Computed values

Cu$_{2}$Au$_{2}$Si [No. 42]
functional: r²SCAN
ΔE$_{f}$: 0.01 eV per atom

ordered Ba$_{0.5}$Ca$_{0.5}$Se [No. 160]
functional: r2SCAN+rVV10
Bader partial charge averaged over Ba sites: 1.39 e
Bader partial charge averaged over Ca sites: 1.51 e
Bader partial charge averaged over Se sites: -1.45 e

barium metatantalate [No. 162]
functional: r²SCAN
u$_{rms}$,∥c(Ba, 298 K): 0.088 Å
rms displacement of Ba perpendicular to c at 298 K: 0.121 Å
u$_{rms}$,∥c(Ta, 298 K): 0.115 Å
rms displacement of Ta perpendicular to c at 298 K: 0.072 Å
u$_{rms}$,∥c(O, 298 K): 0.106 Å
rms displacement of O perpendicular to c at 298 K: 0.101 Å

Ta$_{3}$Mo$_{2}$Pt [No. 123]
functional: r²SCAN
interband ε$_{2}$ at 0.5 eV: 64
interband ε$_{2}$ at 0.75 eV: 40
interband ε$_{2}$ at 1 eV: 42
interband ε$_{2}$ at 1.25 eV: 38
interband ε$_{2}$ at 1.5 eV: 41
interband ε$_{2}$ at 2 eV: 39

P4/nmm SnO(001) on P4/nmm BiOF(001)
functional: r2SCAN+rVV10 with HSE06 band edges
hole barrier from SnO into BiOF: 2.83 eV

Cs$_{2}$KV$_{3}$F$_{12}$ [No. 2]
functional: r2SCAN+U shifted to the HSE06 gap
refractive index at 589 nm in a direction 17° from the b axis: 1.51
index of refraction at 589 nm for light polarized 13° from the c-axis: 1.52
n(589 nm) nearly ⊥ bc: 1.55

SnTeSe4 [C2/m]
functional: r2SCAN with spin–orbit coupling
remark: The undoped crystal's own electrons and holes change the coefficient by 10 μV/K or more up to 10¹⁸ per cm³ at 300 K, up to 10¹⁹ at 600 K and up to 10²⁰ at 900 K, and the second set's often at heavier doping and lower temperature too. Those values, of which some even have their sign reversed, hang on the gap, and on giving electrons and holes the same relaxation time. r2SCAN usually makes a gap too narrow. HSE06 gives these bands a gap of 0.47 eV
300 K thermoelectric power (TEP) without doping: -56 uV/K
600 K thermoelectric power (TEP) without doping: -41 uV/K
900 K thermoelectric power (TEP) without doping: -39 uV/K

MnTiV$_{2}$O$_{6}$ [No. 1]
functional: r2SCAN with spin–orbit coupling
magnetic polarization J (spin only): 0.11 T

zinc-blende ZnSe [No. 216]
functional: r²SCAN
specific heat (300 K): 0.330 J/(g K)

MnIn2SnI6 [R3]
functional: r2SCAN+U+rVV10
total magnetic moment per atom: 0.00 μB per atom

PrCd(100) (Pm$\bar{3}$m) contact on AlInAs$_{2}$(001) (P$\bar{4}$m2) [zincblende (100)]
functional: r2SCAN+rVV10 with HSE06 band edges
remark: this method failed a lab check: a barrier's change between two metals on one substrate; 4f levels left out
n-type SBH: 0.31 eV
p-type SBH: 1.08 eV

YCoGa$_{3}$Ge [No. 107]
functional: r²SCAN
L* (CIELAB colour): 78
a*: 1
b* value: 1
C*: 2

NiPd$_{3}$S$_{4}$ [No. 84]
functional: r²SCAN
elastic shear modulus: 36.9 GPa
elastic modulus: 101 GPa
Poisson's ratio: 0.37
density: 6.28 g/cm^3
hydrostatic bulk modulus: 125 GPa
elastic anisotropy index Aᵁ: 0.93

Y$_{3}$Cu$_{4}$Ge$_{2}$Si$_{2}$ [No. 71]
functional: r²SCAN
interband ε$_{2}$ at 3 eV: 16
interband ε$_{2}$ at 5 eV: 9.1

zirconium oxide [No. 137], molybdenum interstitial (Mo$_\text{i}$), in the growth that favours it most
functional: r2SCAN with HSE06 band edges
remark: further charges may be stable
energy of formation for net charge +6 with the electron chemical potential at the VBM: -13.13 eV
energy of formation for net charge +5 with the electron chemical potential at the VBM: -10.98 eV
energy of formation for net charge +4 with the electron chemical potential at the VBM: -8.40 eV
energy of formation for net charge +3 with the electron chemical potential at the VBM: -6.00 eV
energy of formation for net charge +2 with the electron chemical potential at the VBM: -3.35 eV

K$_{3}$AgAu$_{3}$ [No. 63]
functional: r2SCAN+rVV10
total magnetic moment per atom: 0.00 μB per atom